Within DFT (r2SCAN), Au9Pd3La in C2/m is found to have an elastic shear modulus of 31 GPa and a Young's modulus (Y) of 86 GPa.
Within DFT (r2SCAN), WCu3O6 in Pa-3 is found to have an elastic shear modulus of 57.7 GPa, a Young's modulus (Y) of 151 GPa, a Poisson's ratio of 0.31, a volumetric mass density of 6.69 g cm⁻³, a bulk modulus of elasticity of 131 GPa and a universal anisotropy index (5G_V/GR + KV/KR − 6) of 0.02. In the lab, it shows a density of 6620 kg/m³, or 6.62 g/cm³.
Zr5Pb3O in P63/mcm was studied in DFT (r2SCAN), where its elastic shear modulus equals 48.7 GPa, its Young's modulus (Y) equals 129 GPa, its Poisson's ratio equals 0.32, its volumetric mass density equals 9.84 g cm⁻³, its bulk modulus of elasticity equals 119 GPa and its universal anisotropy index (5G_V/GR + KV/KR − 6) equals 0.32.
IrZrGe in Pnma was studied in DFT (r2SCAN), where its elastic shear modulus equals 98 GPa and its Young's modulus (Y) equals 252 GPa.
NbMoIr6 in P-6m2 was studied in DFT (r2SCAN), where its elastic shear modulus equals 203 GPa, its Young's modulus (Y) equals 510 GPa, its Poisson's ratio equals 0.26, its volumetric mass density equals 19.1 g cm⁻³, its bulk modulus of elasticity equals 351 GPa and its universal anisotropy index (5G_V/GR + KV/KR − 6) equals 0.06.
Within r²SCAN+rVV10, TaAu3Te4 in P-43m is found to have an elastic shear modulus of 17.7 GPa, a Young's modulus (Y) of 44.9 GPa, a Poisson's ratio of 0.27, a volumetric mass density of 8.88 g cm⁻³, a bulk modulus of elasticity of 32.4 GPa and a universal anisotropy index (5G_V/GR + KV/KR − 6) of 0.00.
AuRbSe in Cmcm was studied in r²SCAN+rVV10, where its elastic shear modulus equals 7.9 GPa, its Young's modulus (Y) equals 20.8 GPa, its Poisson's ratio equals 0.31, its volumetric mass density equals 6.40 g cm⁻³, its bulk modulus of elasticity equals 18.0 GPa and its universal anisotropy index (5G_V/GR + KV/KR − 6) equals 5.0.
Cr3Si-type Nb3Si was studied in DFT (r2SCAN), where its elastic shear modulus equals 77 GPa and its Young's modulus (Y) equals 203 GPa.
La4Mg3Ga in P4/mmm was studied in DFT (r2SCAN), where its elastic shear modulus equals 18.5 GPa, its Young's modulus (Y) equals 47.5 GPa, its Poisson's ratio equals 0.29, its volumetric mass density equals 4.79 g cm⁻³, its bulk modulus of elasticity equals 37.0 GPa and its universal anisotropy index (5G_V/GR + KV/KR − 6) equals 4.1.
Within DFT (r2SCAN), Ag2CdO4 in I41/a is found to have an elastic shear modulus of 45.4 GPa, a Young's modulus (Y) of 121 GPa, a Poisson's ratio of 0.34, a volumetric mass density of 7.52 g cm⁻³, a bulk modulus of elasticity of 123 GPa and a universal anisotropy index (5G_V/GR + KV/KR − 6) of 0.39.
RhMnSm2O6 in P-1 was studied in DFT (r2SCAN), where its elastic shear modulus equals 66 GPa and its Young's modulus (Y) equals 179 GPa.
Pd2CsF5 in Imma was studied in DFT (r2SCAN), where its elastic shear modulus equals 13 GPa and its Young's modulus (Y) equals 35 GPa.